First-principles data

orthorhombic Cu3Ni (space group Cmmm) / DFT-r2SCAN / zero point swelling: 0.58 % of volume / volume at 300 K: 11.28 Å³/atom / density at 300 K: 9.18 g/cm³ / static bulk modulus: 179 GPa / bulk modulus at 0 K: 175 GPa / bulk modulus at 300 K: 169 GPa
cubic InTi3N (space group Pm-3m) / DFT-r2SCAN / zero point swelling: 0.49 % of volume / volume at 300 K: 14.87 Å³/atom / density at 300 K: 6.09 g/cm³ / static bulk modulus: 150 GPa / bulk modulus at 0 K: 148 GPa / bulk modulus at 300 K: 146 GPa; vs observed: density = 6.15 g/cm³ (cubic, X-ray density)